Computed values

Electrons in Ag2CdSiTe2Se2 (Fmm2) was studied in r²SCAN + SOC (remark: The undoped crystal's own electrons and holes change the coefficient by 10 μV/K or more up to 10¹⁸ per cm³ at 600 K and up to 10¹⁸ at 900 K, and the second set's often at heavier doping and lower temperature too. Those values hang on the gap, and on giving electrons and holes the same relaxation time. r2SCAN usually makes a gap too narrow. HSE06 gives these bands a gap of 0.91 eV), where its absolute Seebeck coefficient S(T = 300 K) at doping level N = 1e+18 cm⁻³ equals -218 μV/K, its absolute Seebeck coefficient S(T = 300 K) at doping level N = 1e+19 cm⁻³ equals -76 μV/K and its absolute Seebeck coefficient S(T = 300 K) at doping level N = 1e+20 cm⁻³ equals -41 μV/K.

Mobile holes (h⁺) in TaVO5 (P4/n, tetragonal) was studied in HSE06 + SOC, where its absolute Seebeck coefficient S(T = 300 K) at doping level N = 1e+18 cm⁻³ equals 737 μV/K, its absolute Seebeck coefficient S(T = 300 K) at doping level N = 1e+19 cm⁻³ equals 539 μV/K, its absolute Seebeck coefficient S(T = 300 K) at doping level N = 1e+20 cm⁻³ equals 340 μV/K and its absolute Seebeck coefficient S(T = 300 K) at doping level N = 1e+21 cm⁻³ equals 145 μV/K.

Electrons in the conduction band of CaRh2O4 (Pnma, orthorhombic) was studied in HSE06 + SOC, where its absolute Seebeck coefficient S(T = 300 K) at doping level N = 1e+18 cm⁻³ equals -498 μV/K, its absolute Seebeck coefficient S(T = 300 K) at doping level N = 1e+19 cm⁻³ equals -302 μV/K, its absolute Seebeck coefficient S(T = 300 K) at doping level N = 1e+20 cm⁻³ equals -128 μV/K and its absolute Seebeck coefficient S(T = 300 K) at doping level N = 1e+21 cm⁻³ equals -72 μV/K.

Electrons in the conduction band of ZrAs2 (Pnma, orthorhombic) was studied in r²SCAN + SOC (remark: The undoped crystal's own electrons and holes change the coefficient by 10 μV/K or more up to 10²¹ per cm³ at 300 K, up to 10²¹ at 600 K and up to 10²¹ at 900 K, and the second set's often at heavier doping and lower temperature too. Those values hang on the overlap, and on giving electrons and holes the same relaxation time. r2SCAN can close a real gap. HSE06 gives these bands no gap), where its absolute Seebeck coefficient S(T = 300 K) at doping level N = 1e+18 cm⁻³ equals -14 μV/K, its absolute Seebeck coefficient S(T = 300 K) at doping level N = 1e+19 cm⁻³ equals -14 μV/K, its absolute Seebeck coefficient S(T = 300 K) at doping level N = 1e+20 cm⁻³ equals -16 μV/K and its absolute Seebeck coefficient S(T = 300 K) at doping level N = 1e+21 cm⁻³ equals -16 μV/K.

Mobile holes (h⁺) in Mg3TiO2(BO3)2 (Pmc21, orthorhombic) was studied in HSE06 + SOC (remark: The holes are so heavy that they may hop rather than move in bands, which the calculation assumes), where its absolute Seebeck coefficient S(T = 300 K) at doping level N = 1e+18 cm⁻³ equals 788 μV/K, its absolute Seebeck coefficient S(T = 300 K) at doping level N = 1e+19 cm⁻³ equals 590 μV/K, its absolute Seebeck coefficient S(T = 300 K) at doping level N = 1e+20 cm⁻³ equals 393 μV/K and its absolute Seebeck coefficient S(T = 300 K) at doping level N = 1e+21 cm⁻³ equals 201 μV/K.

Within HSE06 + SOC, electrons in Sr4PdO6 (R-3c) is found to have an absolute Seebeck coefficient S(T = 300 K) at doping level N = 1e+18 cm⁻³ of -732 μV/K, an absolute Seebeck coefficient S(T = 300 K) at doping level N = 1e+19 cm⁻³ of -534 μV/K, an absolute Seebeck coefficient S(T = 300 K) at doping level N = 1e+20 cm⁻³ of -338 μV/K and an absolute Seebeck coefficient S(T = 300 K) at doping level N = 1e+21 cm⁻³ of -153 μV/K.

Within HSE06, mobile holes (h⁺) in DyNiSb (F-43m, cubic) is found to have an absolute Seebeck coefficient S(T = 300 K) at doping level N = 1e+18 cm⁻³ of 445 μV/K, an absolute Seebeck coefficient S(T = 300 K) at doping level N = 1e+19 cm⁻³ of 251 μV/K, an absolute Seebeck coefficient S(T = 300 K) at doping level N = 1e+20 cm⁻³ of 91 μV/K and an absolute Seebeck coefficient S(T = 300 K) at doping level N = 1e+21 cm⁻³ of 23 μV/K.

Electrons in the conduction band of BaAuGa (P213, cubic) was studied in HSE06 + SOC, where its absolute Seebeck coefficient S(T = 300 K) at doping level N = 1e+18 cm⁻³ equals 10 μV/K, its absolute Seebeck coefficient S(T = 300 K) at doping level N = 1e+19 cm⁻³ equals 10 μV/K, its absolute Seebeck coefficient S(T = 300 K) at doping level N = 1e+20 cm⁻³ equals 10 μV/K and its absolute Seebeck coefficient S(T = 300 K) at doping level N = 1e+21 cm⁻³ equals 1 μV/K.

Electrons in the conduction band of (NH4)2SrFe(CN)6 (P21/c, monoclinic) was studied in HSE06 + SOC (remark: The electrons are so heavy that they may hop rather than move in bands, which the calculation assumes), where its absolute Seebeck coefficient S(T = 300 K) at doping level N = 1e+18 cm⁻³ equals -699 μV/K, its absolute Seebeck coefficient S(T = 300 K) at doping level N = 1e+19 cm⁻³ equals -501 μV/K, its absolute Seebeck coefficient S(T = 300 K) at doping level N = 1e+20 cm⁻³ equals -304 μV/K and its absolute Seebeck coefficient S(T = 300 K) at doping level N = 1e+21 cm⁻³ equals -111 μV/K.

Electrons in the conduction band of Ca4Hf4O11 (Pm, monoclinic) was studied in r²SCAN + SOC (remark: The undoped crystal's own electrons and holes change the coefficient by 10 μV/K or more up to 10¹⁸ per cm³ at 900 K, and the second set's often at heavier doping and lower temperature too. Those values hang on the gap, and on giving electrons and holes the same relaxation time. r2SCAN usually makes a gap too narrow. HSE06 gives these bands a gap of 1.52 eV), where its absolute Seebeck coefficient S(T = 300 K) at doping level N = 1e+18 cm⁻³ equals -505 μV/K, its absolute Seebeck coefficient S(T = 300 K) at doping level N = 1e+19 cm⁻³ equals -310 μV/K, its absolute Seebeck coefficient S(T = 300 K) at doping level N = 1e+20 cm⁻³ equals -134 μV/K and its absolute Seebeck coefficient S(T = 300 K) at doping level N = 1e+21 cm⁻³ equals -47 μV/K.

Electrons in RbBe2(BO3)F2 (R-3c) was studied in r²SCAN + SOC, where its absolute Seebeck coefficient S(T = 300 K) at doping level N = 1e+18 cm⁻³ equals -417 μV/K, its absolute Seebeck coefficient S(T = 300 K) at doping level N = 1e+19 cm⁻³ equals -225 μV/K and its absolute Seebeck coefficient S(T = 300 K) at doping level N = 1e+20 cm⁻³ equals -74 μV/K.

Mobile holes (h⁺) in As2TeSe2 (C2/m, monoclinic) was studied in r²SCAN + SOC (remark: The undoped crystal's own electrons and holes change the coefficient by 10 μV/K or more up to 10¹⁸ per cm³ at 600 K and up to 10¹⁹ at 900 K, and the second set's often at heavier doping and lower temperature too. Those values, of which some even have their sign reversed, hang on the gap, and on giving electrons and holes the same relaxation time. r2SCAN usually makes a gap too narrow. HSE06 gives these bands a gap of 0.91 eV), where its absolute Seebeck coefficient S(T = 300 K) at doping level N = 1e+18 cm⁻³ equals 491 μV/K, its absolute Seebeck coefficient S(T = 300 K) at doping level N = 1e+19 cm⁻³ equals 303 μV/K, its absolute Seebeck coefficient S(T = 300 K) at doping level N = 1e+20 cm⁻³ equals 160 μV/K and its absolute Seebeck coefficient S(T = 300 K) at doping level N = 1e+21 cm⁻³ equals 65 μV/K.

Holes in SeS2 (C2) was studied in HSE06 + SOC, where its absolute Seebeck coefficient S(T = 300 K) at doping level N = 1e+18 cm⁻³ equals 538 μV/K, its absolute Seebeck coefficient S(T = 300 K) at doping level N = 1e+19 cm⁻³ equals 341 μV/K, its absolute Seebeck coefficient S(T = 300 K) at doping level N = 1e+20 cm⁻³ equals 156 μV/K and its absolute Seebeck coefficient S(T = 300 K) at doping level N = 1e+21 cm⁻³ equals 50 μV/K.

Electrons in the conduction band of Y4O4S3 (Amm2, orthorhombic) was studied in r²SCAN + SOC, where its absolute Seebeck coefficient S(T = 300 K) at doping level N = 1e+18 cm⁻³ equals -504 μV/K, its absolute Seebeck coefficient S(T = 300 K) at doping level N = 1e+19 cm⁻³ equals -310 μV/K, its absolute Seebeck coefficient S(T = 300 K) at doping level N = 1e+20 cm⁻³ equals -145 μV/K and its absolute Seebeck coefficient S(T = 300 K) at doping level N = 1e+21 cm⁻³ equals -37 μV/K.

Within r²SCAN + SOC, electrons in L12 YAl3 (Pm-3m) (remark: The undoped crystal's own electrons and holes change the coefficient by 10 μV/K or more up to 10²¹ per cm³ at 300 K, up to 10²¹ at 600 K and up to 10²¹ at 900 K, and the second set's often at heavier doping and lower temperature too. Those values hang on the overlap, and on giving electrons and holes the same relaxation time. r2SCAN can close a real gap. HSE06 gives these bands no gap) is found to have an absolute Seebeck coefficient S(T = 300 K) at doping level N = 1e+18 cm⁻³ of 0 μV/K, an absolute Seebeck coefficient S(T = 300 K) at doping level N = 1e+19 cm⁻³ of 0 μV/K, an absolute Seebeck coefficient S(T = 300 K) at doping level N = 1e+20 cm⁻³ of 0 μV/K and an absolute Seebeck coefficient S(T = 300 K) at doping level N = 1e+21 cm⁻³ of 0 μV/K.

Within HSE06 + SOC, mobile holes (h⁺) in Mg6Sn2Si (Immm, orthorhombic) is found to have an absolute Seebeck coefficient S(T = 300 K) at doping level N = 1e+18 cm⁻³ of 399 μV/K, an absolute Seebeck coefficient S(T = 300 K) at doping level N = 1e+19 cm⁻³ of 230 μV/K, an absolute Seebeck coefficient S(T = 300 K) at doping level N = 1e+20 cm⁻³ of 107 μV/K and an absolute Seebeck coefficient S(T = 300 K) at doping level N = 1e+21 cm⁻³ of 34 μV/K.

Within HSE06 + SOC, mobile holes (h⁺) in Mg6Ge2Si (Immm, orthorhombic) is found to have an absolute Seebeck coefficient S(T = 300 K) at doping level N = 1e+18 cm⁻³ of 516 μV/K, an absolute Seebeck coefficient S(T = 300 K) at doping level N = 1e+19 cm⁻³ of 321 μV/K, an absolute Seebeck coefficient S(T = 300 K) at doping level N = 1e+20 cm⁻³ of 150 μV/K and an absolute Seebeck coefficient S(T = 300 K) at doping level N = 1e+21 cm⁻³ of 44 μV/K.

Electrons in the conduction band of TmCuPb (P63mc, hexagonal) was studied in r²SCAN + SOC (remark: The undoped crystal's own electrons and holes change the coefficient by 10 μV/K or more up to 10²¹ per cm³ at 300 K, up to 10²¹ at 600 K and up to 10²¹ at 900 K, and the second set's often at heavier doping and lower temperature too. Those values hang on the overlap, and on giving electrons and holes the same relaxation time. r2SCAN can close a real gap. In the DFT code and without spin-orbit coupling, HSE06 gives these bands no gap), where its absolute Seebeck coefficient S(T = 300 K) at doping level N = 1e+18 cm⁻³ equals -14 μV/K, its absolute Seebeck coefficient S(T = 300 K) at doping level N = 1e+19 cm⁻³ equals -14 μV/K, its absolute Seebeck coefficient S(T = 300 K) at doping level N = 1e+20 cm⁻³ equals -14 μV/K and its absolute Seebeck coefficient S(T = 300 K) at doping level N = 1e+21 cm⁻³ equals -13 μV/K.

Within HSE06, electrons in the conduction band of KPrPdO3 (C2/m, monoclinic) is found to have an absolute Seebeck coefficient S(T = 300 K) at doping level N = 1e+18 cm⁻³ of -613 μV/K, an absolute Seebeck coefficient S(T = 300 K) at doping level N = 1e+19 cm⁻³ of -415 μV/K, an absolute Seebeck coefficient S(T = 300 K) at doping level N = 1e+20 cm⁻³ of -221 μV/K and an absolute Seebeck coefficient S(T = 300 K) at doping level N = 1e+21 cm⁻³ of -45 μV/K.

Within HSE06 + SOC, mobile holes (h⁺) in Ba(AsF6)2 (P1, triclinic) (remark: The holes are so heavy that they may hop rather than move in bands, which the calculation assumes) is found to have an absolute Seebeck coefficient S(T = 300 K) at doping level N = 1e+18 cm⁻³ of 822 μV/K, an absolute Seebeck coefficient S(T = 300 K) at doping level N = 1e+19 cm⁻³ of 624 μV/K, an absolute Seebeck coefficient S(T = 300 K) at doping level N = 1e+20 cm⁻³ of 425 μV/K and an absolute Seebeck coefficient S(T = 300 K) at doping level N = 1e+21 cm⁻³ of 223 μV/K.

Mobile holes (h⁺) in Sb2Se3 (C2/m, monoclinic) was studied in r²SCAN + SOC (remark: The undoped crystal's own electrons and holes change the coefficient by 10 μV/K or more up to 10¹⁸ per cm³ at 600 K and up to 10¹⁹ at 900 K, and the second set's often at heavier doping and lower temperature too. Those values, of which some even have their sign reversed, hang on the gap, and on giving electrons and holes the same relaxation time. r2SCAN usually makes a gap too narrow. HSE06 gives these bands a gap of 0.75 eV), where its absolute Seebeck coefficient S(T = 300 K) at doping level N = 1e+18 cm⁻³ equals 490 μV/K, its absolute Seebeck coefficient S(T = 300 K) at doping level N = 1e+19 cm⁻³ equals 300 μV/K, its absolute Seebeck coefficient S(T = 300 K) at doping level N = 1e+20 cm⁻³ equals 152 μV/K and its absolute Seebeck coefficient S(T = 300 K) at doping level N = 1e+21 cm⁻³ equals 66 μV/K.

Within r²SCAN + SOC, holes in MgZn3S4 (Pm) is found to have an absolute Seebeck coefficient S(T = 300 K) at doping level N = 1e+18 cm⁻³ of 576 μV/K, an absolute Seebeck coefficient S(T = 300 K) at doping level N = 1e+19 cm⁻³ of 381 μV/K, an absolute Seebeck coefficient S(T = 300 K) at doping level N = 1e+20 cm⁻³ of 202 μV/K and an absolute Seebeck coefficient S(T = 300 K) at doping level N = 1e+21 cm⁻³ of 75 μV/K.

Within HSE06 + SOC, mobile holes (h⁺) in K2Zr(IO3)6 (R-3, rhombohedral) is found to have an absolute Seebeck coefficient S(T = 300 K) at doping level N = 1e+18 cm⁻³ of 666 μV/K, an absolute Seebeck coefficient S(T = 300 K) at doping level N = 1e+19 cm⁻³ of 468 μV/K, an absolute Seebeck coefficient S(T = 300 K) at doping level N = 1e+20 cm⁻³ of 273 μV/K and an absolute Seebeck coefficient S(T = 300 K) at doping level N = 1e+21 cm⁻³ of 98 μV/K.

Electrons in the conduction band of CuAlSiSe4 (I-4, tetragonal) was studied in r²SCAN + SOC, where its absolute Seebeck coefficient S(T = 300 K) at doping level N = 1e+18 cm⁻³ equals -563 μV/K, its absolute Seebeck coefficient S(T = 300 K) at doping level N = 1e+19 cm⁻³ equals -365 μV/K, its absolute Seebeck coefficient S(T = 300 K) at doping level N = 1e+20 cm⁻³ equals -172 μV/K and its absolute Seebeck coefficient S(T = 300 K) at doping level N = 1e+21 cm⁻³ equals -55 μV/K.

Electrons in Ba2TiSnO6 (Fm-3m) was studied in HSE06 + SOC, where its absolute Seebeck coefficient S(T = 300 K) at doping level N = 1e+18 cm⁻³ equals -472 μV/K, its absolute Seebeck coefficient S(T = 300 K) at doping level N = 1e+19 cm⁻³ equals -279 μV/K and its absolute Seebeck coefficient S(T = 300 K) at doping level N = 1e+20 cm⁻³ equals -124 μV/K.

Within r²SCAN + SOC, mobile holes (h⁺) in LiNdGe (P-62m, hexagonal) (remark: The undoped crystal's own electrons and holes change the coefficient by 10 μV/K or more up to 10²⁰ per cm³ at 300 K, up to 10²⁰ at 600 K and up to 10²¹ at 900 K, and the second set's often at heavier doping and lower temperature too. Those values, of which some even have their sign reversed, hang on the overlap, and on giving electrons and holes the same relaxation time. r2SCAN can close a real gap. In the DFT code and without spin-orbit coupling, HSE06 gives these bands no gap) is found to have an absolute Seebeck coefficient S(T = 300 K) at doping level N = 1e+18 cm⁻³ of -50 μV/K, an absolute Seebeck coefficient S(T = 300 K) at doping level N = 1e+19 cm⁻³ of -17 μV/K, an absolute Seebeck coefficient S(T = 300 K) at doping level N = 1e+20 cm⁻³ of 95 μV/K and an absolute Seebeck coefficient S(T = 300 K) at doping level N = 1e+21 cm⁻³ of 60 μV/K.

Electrons in the conduction band of Bi4Ti3O12 (Aea2, orthorhombic) was studied in r²SCAN + SOC, where its absolute Seebeck coefficient S(T = 300 K) at doping level N = 1e+18 cm⁻³ equals -512 μV/K, its absolute Seebeck coefficient S(T = 300 K) at doping level N = 1e+19 cm⁻³ equals -315 μV/K, its absolute Seebeck coefficient S(T = 300 K) at doping level N = 1e+20 cm⁻³ equals -133 μV/K and its absolute Seebeck coefficient S(T = 300 K) at doping level N = 1e+21 cm⁻³ equals -49 μV/K.

Mobile holes (h⁺) in Ba2BiVO6 (Cmc21, orthorhombic) was studied in r²SCAN + SOC (remark: The holes are so heavy that they may hop rather than move in bands, which the calculation assumes), where its absolute Seebeck coefficient S(T = 300 K) at doping level N = 1e+18 cm⁻³ equals 705 μV/K, its absolute Seebeck coefficient S(T = 300 K) at doping level N = 1e+19 cm⁻³ equals 507 μV/K, its absolute Seebeck coefficient S(T = 300 K) at doping level N = 1e+20 cm⁻³ equals 308 μV/K and its absolute Seebeck coefficient S(T = 300 K) at doping level N = 1e+21 cm⁻³ equals 107 μV/K.

Within r²SCAN + SOC, electrons in the conduction band of AgBSe2 (I-42d, tetragonal) is found to have an absolute Seebeck coefficient S(T = 300 K) at doping level N = 1e+18 cm⁻³ of -388 μV/K, an absolute Seebeck coefficient S(T = 300 K) at doping level N = 1e+19 cm⁻³ of -199 μV/K, an absolute Seebeck coefficient S(T = 300 K) at doping level N = 1e+20 cm⁻³ of -65 μV/K and an absolute Seebeck coefficient S(T = 300 K) at doping level N = 1e+21 cm⁻³ of -55 μV/K.

Within r²SCAN + SOC, mobile holes (h⁺) in AgRhF4 (P21/c, monoclinic) (remark: The undoped crystal's own electrons and holes change the coefficient by 10 μV/K or more up to 10¹⁸ per cm³ at 600 K and up to 10¹⁹ at 900 K, and the second set's often at heavier doping and lower temperature too. Those values hang on the gap, and on giving electrons and holes the same relaxation time. r2SCAN usually makes a gap too narrow. HSE06 gives these bands a gap of 2.27 eV) is found to have an absolute Seebeck coefficient S(T = 300 K) at doping level N = 1e+18 cm⁻³ of 630 μV/K, an absolute Seebeck coefficient S(T = 300 K) at doping level N = 1e+19 cm⁻³ of 432 μV/K, an absolute Seebeck coefficient S(T = 300 K) at doping level N = 1e+20 cm⁻³ of 239 μV/K and an absolute Seebeck coefficient S(T = 300 K) at doping level N = 1e+21 cm⁻³ of 84 μV/K.

Electrons in CuGaSe2 (P3m1) was studied in r²SCAN + SOC (remark: The undoped crystal's own electrons and holes change the coefficient by 10 μV/K or more up to 10²⁰ per cm³ at 300 K, up to 10²⁰ at 600 K and up to 10²¹ at 900 K, and the second set's often at heavier doping and lower temperature too. Those values hang on the overlap, and on giving electrons and holes the same relaxation time. r2SCAN can close a real gap. HSE06 gives these bands no gap), where its absolute Seebeck coefficient S(T = 300 K) at doping level N = 1e+18 cm⁻³ equals -29 μV/K, its absolute Seebeck coefficient S(T = 300 K) at doping level N = 1e+19 cm⁻³ equals -30 μV/K, its absolute Seebeck coefficient S(T = 300 K) at doping level N = 1e+20 cm⁻³ equals -37 μV/K and its absolute Seebeck coefficient S(T = 300 K) at doping level N = 1e+21 cm⁻³ equals -35 μV/K.

Electrons in the conduction band of SnNb2O6 (R3, rhombohedral) was studied in HSE06 + SOC (remark: The electrons are so heavy that they may hop rather than move in bands, which the calculation assumes), where its absolute Seebeck coefficient S(T = 300 K) at doping level N = 1e+18 cm⁻³ equals -746 μV/K, its absolute Seebeck coefficient S(T = 300 K) at doping level N = 1e+19 cm⁻³ equals -547 μV/K, its absolute Seebeck coefficient S(T = 300 K) at doping level N = 1e+20 cm⁻³ equals -348 μV/K and its absolute Seebeck coefficient S(T = 300 K) at doping level N = 1e+21 cm⁻³ equals -140 μV/K.